| Compound | Space group | Method | Result |
|---|---|---|---|
| monoclinic NiIr₂Zn | Cm, no. 8 | r2SCAN meta-GGA | energy above hull (E_hull) 44 meV/atom; cohesive energy per atom 5.18 eV/atom; DOS at E_F 0.62 per eV per atom; unrenormalized Sommerfeld coefficient γ_0 5.88 mJ/(mol K²); calculated density 16.03 g/cm³; formation enthalpy with spin-orbit coupling -0.092 eV/atom |
| tetragonal ScTi₄Co₅ | P4/mmm, no. 123 | r2SCAN meta-GGA | energy above hull (E_hull) 2 meV/atom; cohesive energy per atom 5.04 eV/atom; DOS at E_F 0.51 per eV per atom; unrenormalized Sommerfeld coefficient γ_0 12.0 mJ/(mol K²); calculated density 6.40 g/cm³ |
| monoclinic Ca₂LaRhO₆ | P2₁/c, no. 14 | r2SCAN meta-GGA | energy above hull (E_hull) 109 meV/atom; cohesive energy per atom 5.50 eV/atom; DOS at E_F 0.16 per eV per atom; unrenormalized Sommerfeld coefficient γ_0 3.8 mJ/(mol K²); calculated density 5.11 g/cm³ |
| ThPt2Ge2 | P4/nmm | r2SCAN meta-GGA | energy above hull (E_hull) 0.0 meV/atom; cohesive energy per atom 6.00 eV/atom; DOS at E_F 0.34 per eV per atom; unrenormalized Sommerfeld coefficient γ_0 4.05 mJ/(mol K²); calculated density 13.38 g/cm³; formation enthalpy with spin-orbit coupling -0.973 eV/atom |
| cubic ordered Cu₄Se₀.₅S₂.₅ | F-43m, no. 216 | r2SCAN meta-GGA | energy above hull (E_hull) 65 meV/atom; cohesive energy per atom 3.66 eV/atom; DOS at E_F 0.26 per eV per atom; unrenormalized Sommerfeld coefficient γ_0 4.34 mJ/(mol K²); calculated density 5.34 g/cm³ |
| tetragonal NbNi₉Ge₂ | P4/mmm, no. 123 | r2SCAN meta-GGA | energy above hull (E_hull) 9 meV/atom; cohesive energy per atom 4.92 eV/atom; DOS at E_F 0.33 per eV per atom; unrenormalized Sommerfeld coefficient γ_0 9.5 mJ/(mol K²); calculated density 9.32 g/cm³ |
| orthorhombic Cu₂ZrSi | Cmcm, no. 63 | r2SCAN meta-GGA | energy above hull (E_hull) 81 meV/atom; cohesive energy per atom 4.99 eV/atom; DOS at E_F 0.33 per eV per atom; unrenormalized Sommerfeld coefficient γ_0 3.12 mJ/(mol K²); calculated density 7.05 g/cm³ |
| orthorhombic Sr₂PtCu₂ | Immm, no. 71 | r2SCAN meta-GGA | energy above hull (E_hull) 66 meV/atom; cohesive energy per atom 3.78 eV/atom; DOS at E_F 0.49 per eV per atom; unrenormalized Sommerfeld coefficient γ_0 5.75 mJ/(mol K²); calculated density 7.37 g/cm³; formation enthalpy with spin-orbit coupling -0.352 eV/atom |
| tetragonal V₅MoGe₂ | P-4m2, no. 115 | r2SCAN meta-GGA | energy above hull (E_hull) 0.0 meV/atom; cohesive energy per atom 4.97 eV/atom; DOS at E_F 1.13 per eV per atom; unrenormalized Sommerfeld coefficient γ_0 21.28 mJ/(mol K²); calculated density 7.59 g/cm³ |
| tetragonal Zr₂MoAg | P4/mmm, no. 123 | r2SCAN meta-GGA | energy above hull (E_hull) 34 meV/atom; cohesive energy per atom 5.05 eV/atom; DOS at E_F 0.83 per eV per atom; unrenormalized Sommerfeld coefficient γ_0 7.80 mJ/(mol K²); calculated density 8.24 g/cm³ |
| Sr4Rh9Ga5 | R-3m | r2SCAN meta-GGA | energy above hull (E_hull) 0.0 meV/atom; cohesive energy per atom 4.54 eV/atom; DOS at E_F 0.50 per eV per atom; unrenormalized Sommerfeld coefficient γ_0 21.1 mJ/(mol K²); calculated density 8.27 g/cm³ |
| tetragonal Ca₂ScRh₇P₃ | I-4m2, no. 119 | r2SCAN meta-GGA | energy above hull (E_hull) 0.0 meV/atom; cohesive energy per atom 5.31 eV/atom; DOS at E_F 0.52 per eV per atom; unrenormalized Sommerfeld coefficient γ_0 15.9 mJ/(mol K²); calculated density 7.43 g/cm³ |
| hexagonal Mg₂IrAl₃ | P6₃/mmc, no. 194 | r2SCAN meta-GGA | energy above hull (E_hull) 12 meV/atom; cohesive energy per atom 4.04 eV/atom; DOS at E_F 0.41 per eV per atom; unrenormalized Sommerfeld coefficient γ_0 5.76 mJ/(mol K²); calculated density 5.36 g/cm³; formation enthalpy with spin-orbit coupling -0.479 eV/atom |
| tetragonal Sc₃Rh₅B₂ | P4/mbm, no. 127 | r2SCAN meta-GGA | energy above hull (E_hull) 0.0 meV/atom; cohesive energy per atom 6.11 eV/atom; DOS at E_F 0.36 per eV per atom; unrenormalized Sommerfeld coefficient γ_0 8.4 mJ/(mol K²); calculated density 8.08 g/cm³ |
| Ni12RhGe3 | P4/mmm | r2SCAN meta-GGA | energy above hull (E_hull) 48 meV/atom; cohesive energy per atom 4.71 eV/atom; DOS at E_F 0.77 per eV per atom; unrenormalized Sommerfeld coefficient γ_0 29.1 mJ/(mol K²); calculated density 9.52 g/cm³ |
| orthorhombic Hf₂Ni₃Rh₃ | Pmmm, no. 47 | r2SCAN meta-GGA | energy above hull (E_hull) 0.0 meV/atom; cohesive energy per atom 6.03 eV/atom; DOS at E_F 0.42 per eV per atom; unrenormalized Sommerfeld coefficient γ_0 7.92 mJ/(mol K²); calculated density 12.53 g/cm³; formation enthalpy with spin-orbit coupling -0.654 eV/atom |